crystal & symmetry & system & functional & remark & result \\
\hline
InBPSb & #160 & - & PBEsol & - & density of states within about 0.2 eV of the Fermi energy 0.251 states/eV per atom \\
YCuSi & #129 & - & r2SCAN+rVV10 & - & density of states within about 0.2 eV of the Fermi energy 0.333 states/eV per atom \\
Ba$_{2}$Cu$_{2}$BiS$_{5}$ & #12 & - & HSE06 & - & density of states within about 0.2 eV of the Fermi energy 0.228 states/eV per atom \\
V$_{2}$Fe & #139 & keeping the V$_{2}$Ru lattice & rMS-RPBEl & doubtful & density of states within about 0.2 eV of the Fermi energy 0.657 states/eV per atom; Fermi-surface average of v$_{F}$ 3.867 10⁵ m/s; spin polarisation in the vicinity of the Fermi level 8.43 %; largest local magnetic moment (spin contribution) 1.774 Bohr magnetons \\
Y$_{2}$HfN & #71 & - & r2SCAN & - & density of states within about 0.2 eV of the Fermi energy 0.667 states/eV per atom; Fermi-surface average of v$_{F}$ 2.986 10⁵ m/s \\
TaNi2Ga & Fm-3m & - & r2SCAN & - & density of states within about 0.2 eV of the Fermi energy 0.513 states/eV per atom; Fermi-surface average of v$_{F}$ 3.910 10⁵ m/s \\
Ta3MoC4 & I4/mmm & - & r2SCAN & - & density of states within about 0.2 eV of the Fermi energy 0.390 states/eV per atom \\
Ta$_{5}$V & #65 & biaxial ε$_{∥}$ = +2.25%, (010) plane & WC & - & density of states within about 0.2 eV of the Fermi energy 1.521 states/eV per atom \\
V4N & Pm-3m & +1% biaxial strain in the (110) plane & LDA & - & density of states within about 0.2 eV of the Fermi energy 1.161 states/eV per atom; strain energy per atom -0.497 meV/atom; average in-plane stress (tensile positive) -0.475 GPa \\
full-Heusler TiRu$_{2}$Al & - & - & r2SCAN & - & density of states within about 0.2 eV of the Fermi energy 0.881 states/eV per atom; Fermi-surface average of v$_{F}$ 3.467 10⁵ m/s \\
BaRhPt$_{2}$Ga$_{4}$ & #166 & - & PBEsol & - & density of states within about 0.2 eV of the Fermi energy 0.484 states/eV per atom; G$_{H}$ 34.96 GPa; Young's modulus (Voigt–Reuss–Hill average) 92.94 GPa; C$_{11}$ 182.4 GPa; C$_{12}$ 88.37 GPa; C$_{13}$ 51.86 GPa \\
Zr2IrNiGe4 & Pm & +1.5% uniaxial strain along [001] & LDA & - & density of states within about 0.2 eV of the Fermi energy 0.362 states/eV per atom \\
FeCo3Pt & P21/m & +0.75% biaxial strain in the (001) plane & PBEsol & - & density of states within about 0.2 eV of the Fermi energy 0.944 states/eV per atom; spin polarisation in the vicinity of the Fermi level -57.68 %; largest local magnetic moment (spin contribution) 2.690 Bohr magnetons; strain energy per atom 1.255 meV/atom; average in-plane stress (tensile positive) 2.296 GPa \\
CaGe$_{2}$Si$_{2}$ & #194 & - & HISS & doubtful & density of states within about 0.2 eV of the Fermi energy 0.238 states/eV per atom \\
Li & - & (0001) film, roughly 15 angstroms thick & HSE12 & - & density of states within about 0.2 eV of the Fermi energy 0.390 states/eV per atom \\
Ta2Si & Pnma & (100) surface, 16.8 Å film & r2SCAN+SOC & - & density of states within about 0.2 eV of the Fermi energy 0.469 states/eV per atom \\
Hf$_{4}$CoSi & #97 & keeping the Ta$_{4}$CoSi lattice & r2SCAN & - & density of states within about 0.2 eV of the Fermi energy 0.771 states/eV per atom; direction-averaged Drude plasma frequency 2.872 eV; basal-plane Drude plasma energy ħω_p 2.107 eV; Drude plasma energy ħω_p along the c axis 3.984 eV; mean ρ$_{0}$ × λ over crystal directions 17.13 10⁻¹⁶ Ω m²; resistivity–mean free path product in the basal plane 27.42 10⁻¹⁶ Ω m² \\
Ru$_{5}$Ge & #164 & keeping the Fe$_{5}$Ge lattice & revTPSS & - & density of states within about 0.2 eV of the Fermi energy 0.954 states/eV per atom \\
TaZrW$_{2}$C$_{4}$ & #10 & - & PBEsol & - & density of states within about 0.2 eV of the Fermi energy 0.334 states/eV per atom; G$_{H}$ 216.8 GPa; Young's modulus (Voigt–Reuss–Hill average) 536.3 GPa; Poisson's ratio from the Hill-averaged bulk and shear moduli 0.237; polycrystalline longitudinal elastic wave velocity v$_{l}$ 6.928 km/s; transverse sound velocity v$_{t}$ of the polycrystalline aggregate 4.069 km/s \\
Rh$_{5}$Al$_{3}$ & #65 & biaxial ε$_{∥}$ = -1%, (010) plane & HSE06 & - & density of states within about 0.2 eV of the Fermi energy 0.326 states/eV per atom; strain energy per atom 3.514 meV/atom; average in-plane stress (tensile positive) -4.368 GPa \\
HfZrCu & I4mm & - & r2SCAN & - & density of states within about 0.2 eV of the Fermi energy 0.506 states/eV per atom; Fermi-surface average of v$_{F}$ 3.864 10⁵ m/s; direction-averaged Drude plasma frequency 3.534 eV; basal-plane Drude plasma energy ħω_p 3.791 eV; Drude plasma energy ħω_p along the c axis 2.953 eV; mean ρ$_{0}$ × λ over crystal directions 18.07 10⁻¹⁶ Ω m² \\
VS$_{2}$ & #160 & -2.4% uniaxial strain parallel to [1$\bar{1}$00] & SCAN+rVV10 & - & density of states within about 0.2 eV of the Fermi energy 0.200 states/eV per atom; Fermi-surface average of v$_{F}$ 1.554 10⁵ m/s; spin polarisation in the vicinity of the Fermi level -68.82 %; largest local magnetic moment (spin contribution) 0.985 Bohr magnetons \\
SrSb$_{2}$ (010) & #11 & film thickness 8.7 Å & r2SCAN & - & density of states within about 0.2 eV of the Fermi energy 0.243 states/eV per atom \\
CaAgCuSi2 & I-4m2 & (100) surface, 8.2 Å film & PBEsol & - & density of states within about 0.2 eV of the Fermi energy 0.350 states/eV per atom \\